Calculated properties

Compound & Space group & Case & Functional & Result \\
\hline
VW2Al8 & C2/m & - & r2SCAN & shortest W–Al bond length 2.60 Å; shortest V–Al bond length 2.61 Å; shortest Al–Al bond length 2.64 Å \\
zinc-blende GaP & F-43m & O on P's site next to interstitial H & HSE06 & E_b (Fermi energy at the valence band edge, positive = bound) 0.59 eV; E_b (Fermi energy at mid-gap, positive = bound) 1.65 eV; E_b (Fermi energy at the conduction band edge, positive = bound) 0.38 eV; E_b (neutral defects, positive = bound) 2.42 eV \\
In4 Ir1 Pd3 & P4/mmm, No. 123 & - & PBEsol+SOC & mean density of states in a window of roughly ±0.2 eV centred on E_F 0.330 states/eV per atom \\
AuVSe3 & P21/m & - & r²SCAN+rVV10 & V/N 23 Å3/atom \\